Calculated properties

AlP(110) (F-43m) covered by CaMg<sub>2</sub>Sb<sub>2</sub>(0001) (P-3m1)
functional: r2SCAN+rVV10
ideal work of separation (W<sub>sep</sub>): 0.87 J m⁻²
minimum atom–atom distance between film and substrate: 2.47 angstrom
interface dipole Δ: -1.33 eV

Cu(111) (Fm-3m) covered by FeAl<sub>6</sub>(100) (Cmcm), coincidence cell 2
functional: r2SCAN+rVV10
ideal work of separation (W<sub>sep</sub>): 2.76 J m⁻²
minimum atom–atom distance between film and substrate: 2.33 angstrom
contact potential difference V<sub>CPD</sub>: -0.974 eV

Ba<sub>2</sub>ZrS<sub>4</sub>(001) (I4/mmm) covered by Na(110) (Im-3m)
functional: r2SCAN+rVV10
remark: this method failed a lab check: work of separation
ideal work of separation (W<sub>sep</sub>): 0.601 J m⁻²

Ca<sub>3</sub>BN<sub>3</sub>(110) (P4/mmm) covered by Al<sub>2</sub>Ge<sub>2</sub>O<sub>7</sub>(100) (C2/c)
functional: r2SCAN+rVV10
ideal work of separation (W<sub>sep</sub>): 1.15 J m⁻²
minimum atom–atom distance between film and substrate: 1.89 angstrom
interface dipole Δ: 3.83 eV

InSiTe<sub>3</sub>(0001) (P-31m) covered by KInTe<sub>2</sub>(110) (I4/mcm)
functional: r2SCAN+rVV10
ideal work of separation (W<sub>sep</sub>): 0.223 J m⁻²
minimum atom–atom distance between film and substrate: 3.62 angstrom
interface dipole Δ: -1.14 eV

Fm-3m Ag(111) on P-3m1 MgCl2(0001)
functional: r2SCAN+rVV10
remark: this method failed a lab check: work of separation
ideal work of separation (W<sub>sep</sub>): 0.282 J m⁻²

Im-3m Mo(110) on P-421c Pd4S(100), fit 2
functional: r2SCAN+rVV10
ideal work of separation (W<sub>sep</sub>): 4.75 J m⁻²
minimum atom–atom distance between film and substrate: 2.54 angstrom
contact potential difference V<sub>CPD</sub>: -0.287 eV

RbDyO<sub>2</sub>(0001) (R-3m) covered by NbFeSb(110) (F-43m)
functional: r2SCAN+rVV10
ideal work of separation (W<sub>sep</sub>): 0.35 J m⁻²
minimum atom–atom distance between film and substrate: 3.68 angstrom
interface dipole Δ: 2.57 eV

DyH<sub>2</sub>(110) (Fm-3m) covered by Ti<sub>9</sub>Se<sub>2</sub>(010) (Pbam)
functional: r2SCAN+rVV10
ideal work of separation (W<sub>sep</sub>): 1.55 J m⁻²
minimum atom–atom distance between film and substrate: 1.97 angstrom
contact potential difference V<sub>CPD</sub>: 2.18 eV

CdS(10-10) (P6<sub>3</sub>mc) covered by Ti<sub>2</sub>AlN(0001) (P6<sub>3</sub>/mmc)
functional: r2SCAN+rVV10
remark: this method failed a lab check: work of separation
ideal work of separation (W<sub>sep</sub>): 2.57 J m⁻²

CuPN<sub>2</sub>(110) (I-42d) covered by NbP(101) (I4<sub>1</sub>md)
functional: r2SCAN+rVV10
remark: this method failed a lab check: work of separation
ideal work of separation (W<sub>sep</sub>): 2.56 J m⁻²

BaTe<sub>3</sub>(001) (P-42<sub>1</sub>m) covered by NaCl(100) (Fm-3m)
functional: r2SCAN+rVV10
ideal work of separation (W<sub>sep</sub>): 0.145 J m⁻²
minimum atom–atom distance between film and substrate: 3.25 angstrom
interface dipole Δ: -0.0734 eV

Ag<sub>2</sub>O(110) (Pn-3m) covered by Nb<sub>2</sub>O<sub>5</sub>(001) (C2/c)
functional: r2SCAN+rVV10
ideal work of separation (W<sub>sep</sub>): 1.33 J m⁻²
minimum atom–atom distance between film and substrate: 1.94 angstrom
interface dipole Δ: 1.88 eV

Pb(111) bonded to MoN(0001)
functional: r2SCAN+rVV10
separation work: 1.37 J m⁻²
adhesion work (no more than twice the surface energy of the metal): 0.93 J m⁻²
contact angle: 0 deg
interfacial separation: 1.85 angstrom

NiO(100) (Fm-3m) covered by BaF<sub>2</sub>(110) (Fm-3m)
functional: r2SCAN+rVV10
ideal work of separation (W<sub>sep</sub>): 0.71 J m⁻²
minimum atom–atom distance between film and substrate: 2.31 angstrom
interface dipole Δ: -1.84 eV

CdCN<sub>2</sub>(01-12) (R-3m) covered by BN(0001) (P6<sub>3</sub>/mmc)
functional: r2SCAN+rVV10
ideal work of separation (W<sub>sep</sub>): 0.40 J m⁻²
minimum atom–atom distance between film and substrate: 2.90 angstrom
interface dipole Δ: -0.40 eV

Si(110) (Fd-3m) covered by KO(110) (Cmce)
functional: r2SCAN+rVV10
ideal work of separation (W<sub>sep</sub>): 1.26 J m⁻²
minimum atom–atom distance between film and substrate: 1.74 angstrom
interface dipole Δ: -4.07 eV

Pnma Co2Si(100) on Pmc21 InGaN2(110) [wurtzite (10-10)]
functional: r2SCAN+rVV10
remark: this method failed a lab check: work of separation
ideal work of separation (W<sub>sep</sub>): 2.86 J m⁻²

ScAlN<sub>2</sub>(110) (Pmc2<sub>1</sub>) [wurtzite (10-10)] covered by BaF<sub>2</sub>(110) (Fm-3m)
functional: r2SCAN+rVV10
ideal work of separation (W<sub>sep</sub>): 1.15 J m⁻²
minimum atom–atom distance between film and substrate: 1.80 angstrom
interface dipole Δ: -1.18 eV

NdRhO<sub>3</sub>(100) (Pnma) covered by LaGaO<sub>3</sub>(001) (Pnma)
functional: r2SCAN+rVV10
ideal work of separation (W<sub>sep</sub>): 3.38 J m⁻²
minimum atom–atom distance between film and substrate: 1.98 angstrom
interface dipole Δ: 0.377 eV

ScAlN<sub>2</sub>(100) (Pmc2<sub>1</sub>) [wurtzite (11-20)] covered by Sn(100) (I4<sub>1</sub>/amd)
functional: r2SCAN+rVV10
remark: this method failed a lab check: work of separation
ideal work of separation (W<sub>sep</sub>): 1.14 J m⁻²

FeNi<sub>3</sub>(111) (Pm-3m) covered by TaN(11-20) (P-6m2)
functional: r2SCAN+rVV10
ideal work of separation (W<sub>sep</sub>): 3.85 J m⁻²
minimum atom–atom distance between film and substrate: 1.93 angstrom
contact potential difference V<sub>CPD</sub>: -0.52 eV

RuSi(110) (P2<sub>1</sub>3) covered by YSi<sub>2</sub>(10-10) (P6/mmm)
functional: r2SCAN+rVV10
remark: this method failed a lab check: work of separation
ideal work of separation (W<sub>sep</sub>): 2.93 J m⁻²

Y<sub>3</sub>TaO<sub>7</sub>(010) (C222<sub>1</sub>) covered by BaI<sub>2</sub>(100) (Pnma)
functional: r2SCAN+rVV10
ideal work of separation (W<sub>sep</sub>): 0.73 J m⁻²
minimum atom–atom distance between film and substrate: 2.39 angstrom
interface dipole Δ: 0.52 eV